crystal, space group, system, method, remark, result
cobalt disilicide (110) (Fm-3m)/NiSi3P4(102) (I-42m), -, -, r2SCAN+rVV10, this method failed a lab check: work of separation, work of interfacial separation 2.32 J/m²
monoclinic Y2(CN2)3, "C2/m, monoclinic", "H interstitial, defect formation energy minimized over growth conditions", r2SCAN with HSE06 band edges, -, defect formation energy of the +1 charge state for E_F at the valence band edge -0.66 eV; defect formation energy of the -1 charge state for E_F at the valence band edge 3.96 eV
rhombohedral Hf3RuC2N2, "R-3m, rhombohedral", -, GGA-PBEsol, -, ΔH_f -1.10 eV/atom
cubic HfNiSb, "F-43m, cubic", -, r²SCAN, -, ρ 10.67 g/cm3; signed distance to the hull of all other phases (positive above) 75 meV per atom; E_coh per atom 5.11 eV/atom; total density of states (TDOS) at E_F 0.49 per eV per atom
tetragonal Zr3SiO8, "I-42m, tetragonal", "N substituting for O, 8i Wyckoff site with reduced coordinates (0.2, 0.2, 0.42)", r2SCAN with HSE06 band edges, -, "ZPL energy for electron capture by the 0 charge state 3.76 eV; relaxation energy E_rel (electron capture, initial charge 0) 1.35 eV; mean phonon energy of the q → q − 1 electron-capture transition with q = 0 59 meV; lower-bound Huang-Rhys factor for capture of an electron by the defect with charge 0 22.7; photoluminescence peak energy for radiative recombination of a conduction-band electron with the defect in charge state 0 2.42 eV"
LiNbO3-type PbZnO3, "R3c, rhombohedral", -, HSE06+SOC, -, thermoelectric power of the undoped crystal at 900 K -568 uV/K
tetragonal MgCr5S8, "I-4m2, tetragonal", -, r2SCAN shifted to the HSE06 gap, -, calculated optical absorption onset relative to E_g 0.47 eV; absorption threshold for vertical transitions at α = 10 μm⁻¹ 2.21 eV; direct absorption coefficient at 589 nm 7.4 per μm; maximum theoretical PV efficiency for a 0.5-micrometer-thick absorber (direct absorption only) 18.9 %
rhombohedral InGaTeSe, "R3m, rhombohedral", "temperature: 300, bands: hse06, carriers: electrons, doping: 19", "AMSET without the carriers' screening of phonons (r2SCAN's bands fitted to HSE06's, with spin-orbit coupling)", -, "AMSET-predicted Seebeck coefficient α at 300 K for 10¹⁹ cm⁻³ electron doping -245 uV/K; peak n-type thermoelectric power factor S²σ at 300 K from AMSET 17.3 μW/(cm K²); n-type PF_max at 300 K (AMSET, best axis) 18.8 μW/(cm K²); AMSET peak σS² along the most favourable axis divided by σS² along the least favourable axis at equal n-type doping and 300 K 1.1; zT_max (n-type, 300 K, assumed κ_lat) 0.39"
Ti3Ag4, I4/mmm, "neutral Ti vacancy (next to 6 Ag and 8 Ti), 35-atom cell, Ag-rich", r²SCAN, doubtful, E_f 2.47 eV
rhombohedral Ti2HfVN4, "R3m, rhombohedral", "(0001) biaxial strain, ε = +3%", GFN1-xTB (tight binding), doubtful: it relaxed to a cell whose proportions differ from the given one's by over 8%, cell volume per atom 9.3 Å3/atom
trigonal CsRb2H3, "P-3m1, trigonal", -, HSE, -, calculated minimum direct energy gap 3.57 eV; bandgap calculated with spin–orbit coupling (SOC) 3.54 eV
monoclinic AgNiO2, "C2/c, monoclinic", "(001) face, film 5.0 angstroms in thickness", HSE12, doubtful: this k-mesh is coarse for a metal, surface ionization potential (IP) 6.44 eV
monoclinic Cs3La2CeS6, "C2/m, monoclinic", -, r2SCAN+rVV10, -, formation energy relative to the convex hull 2 meV per atom; E_coh per atom 4.97 eV/atom; ρ 4.36 g/cm3
tetragonal YPd15In4, "P4/mmm, tetragonal", -, r²SCAN, -, Re ε_r at 633 nm wavelength -5.8; ε_2 at 633 nm 31
tetragonal Rb2SeCl4, "I4/mmm, tetragonal", -, r2SCAN+rVV10, -, nearest-neighbour Se–Cl distance 2.46 Å; nearest-neighbour Rb–Cl distance 3.33 Å
triclinic Ag5Cl2F5, "P-1, triclinic", -, HSE, -, calculated band gap 0.27 eV